First-principles data

* rhombohedral barium titanium oxide: PBEsol+U (remark: doubtful: it includes the strain energy of another functional's geometry) energy per atom referenced to the Amm2 structure 0.62 meV atom⁻¹